{"compound": "H3InNF3", "space_group": "Aem2", "method": "r2SCAN", "volume of the unit cell (Z = 4) [Å³]": 347.2}
{"compound": "Li2CdIn", "space_group": "F-43m", "method": "r2SCAN", "volume of the unit cell (16 atoms) [Å³]": 303.0, "volume per atom [Å³]": 18.94}
{"compound": "C2H6Zn", "space_group": "P2_1/c", "method": "rVV10", "volume of the unit cell (Z = 4) [Å³]": 344.9, "volume per atom [Å³]": 9.581}
{"compound": "rhombohedral KIO3", "method": "PBE", "volume of the unit cell (hexagonal axes, 15 atoms) [Å³]": 285.9, "volume per atom [Å³]": 19.06}